Q: What does DFT-r2SCAN give for monoclinic Cu2Ag3Zn4 (space group C2/m, No. 12)?
A: The shear modulus is 29.6 GPa, the tensile modulus is 81.8 GPa, the Poisson's ratio is 0.38, the theoretical density is 9.11 g/cm3, the B is 114 GPa and the Ranganathan–Ostoja-Starzewski anisotropy index is 13.

Q: What does r²SCAN with HSE06 band edges give for a vacancy on the Li sublattice in hexagonal LiMg4Os2H13 (space group P63/mmc, No. 194) (remark: further charges may be stable)?
A: The (1-/1+) transition level above the valence band is 1.96 eV and the (1-/1+) transition level below the conduction band is 2.63 eV.

Q: What does DFT-HSE06 give for monoclinic strontium metatantalate (space group C2/m, No. 12) (+0.5% (100) biaxial strain)?
A: The length of lattice vector a is 9.989 Å, the b lattice parameter is 3.885 Å, the c-axis lattice parameter is 7.623 Å, the theoretical density is 6.768 g/cm3, the average nearest-neighbor distance ⟨dNN⟩ is 1.948 Å and the shortest Ta–neighbor distance in the first coordination shell is 1.816 Å.

Q: What does DFT-r2SCAN give for monoclinic LaAsO3(001) surface (space group P21/m, No. 11) (O termination above As)?
A: The surface energy per unit area is 0.58 J m⁻².

Q: What does DFT-r2SCAN give for orthorhombic ordered Ba0.5Sr0.5Au2 (space group Immm, No. 71)?
A: The plasma frequency is 4.28 eV, the rms electron group velocity at EF is 8.23 ×10⁵ m/s, the product of resistivity and mean free path is 22.9 ×10⁻¹⁶ Ω m², the smallest intraband plasma frequency is 3.37 eV, the maximum Drude plasma frequency is 4.73 eV and the ρ0λ along the best axis is 19.4 ×10⁻¹⁶ Ω m².

Task: estimate the DFT-r2SCAN result for CaRh6GeAs3 (space group P-6m2).
Answer: formation energy -0.73 eV/atom

Task: estimate the r²SCAN+rVV10 shifted to the HSE06 gap result for trigonal Sc3OCl7 (space group P3m1, No. 156).
Answer: lowest photon energy with direct absorption coefficient α_dir ≥ 1 μm⁻¹ 5.07 eV, calculated E_onset − Eg 0.11 eV, lowest photon energy with direct absorption coefficient α_dir ≥ 10 μm⁻¹ 5.69 eV, direct absorption coefficient at 589 nm 0.00 per μm and ideal solar cell efficiency for a 0.5 μm thick absorber with direct absorption only 0.0 %

Q: What does DFT-r2SCAN give for corundum-type indium oxide(0001) surface (space group R-3c, No. 167)?
A: The surface energy per unit area is 1.36 J m⁻².

Q: What does r²SCAN+U give for orthorhombic LiPbMnO4 (space group Imma, No. 74)?
A: The average volume of lithium atoms by Bader partitioning is 3.6 Å^3, the average volume of lead atoms by Bader partitioning is 13.9 Å^3, the average volume of manganese atoms by Bader partitioning is 8.2 Å^3 and the average volume of oxygen atoms by Bader partitioning is 15.4 Å^3.

Task: estimate the DFT-r2SCAN result for glassy Si-B-O-N (cation ratio Si:B = 69:31, N/(N+O) = 0.34) (remark: a learned potential made the glass).
Answer: low-frequency dielectric constant 4.553

Task: estimate the DFT-r2SCAN result for monoclinic MgV3O9 (space group C2/c, No. 15).
Answer: total magnetic moment per atom 0.08 μB/atom

Task: estimate the DFT-r2SCAN result for orthorhombic Sc2Mg3Ni2 (space group Cmmm, No. 65).
Answer: average volume of scandium atoms by Bader partitioning 12.3 Å^3, average volume of magnesium atoms by Bader partitioning 20.5 Å^3 and average volume of nickel atoms by Bader partitioning 23.9 Å^3

Q: What does r²SCAN+U shifted to the HSE06 gap give for trigonal LiAgMoCl6 (space group P-31c, No. 163)?
A: The long-wavelength refractive index is 2.11, the high-frequency dielectric constant is 4.43, the n at 589 nm is 2.26, the optical birefringence (λ → ∞) is 0.033, the double refraction for 589 nm light is 0.081 and the lowest photon energy with direct absorption coefficient α_dir ≥ 1 μm⁻¹ is 1.36 eV.

Task: estimate the DFT-r2SCAN result for monoclinic antimony pentoxide(20-1) surface (space group C2/c, No. 15) (O (out of 3 O) termination above a half-occupied layer of Sb, O, 2 O (out of 3 O) and O) (remark: The electron affinity lies outside the usual range, so it may be wrong).
Answer: filled surface-state position with respect to the VB maximum 1.36 eV and isotropic part of the surface stress tensor (positive for tension) -1.2 N/m

Task: estimate the DFT-HSE06 result for tetragonal LiAmTiO4 (space group P4/nmm, No. 129).
Answer: calculated min. direct gap 1.89 eV

Q: What does r²SCAN with HSE06's shift give for glassy Zn0.62Hf0.28Al0.1Ox (remark: a learned potential made the glass)?
A: The refractive index n at λ = 633 nm is 1.984.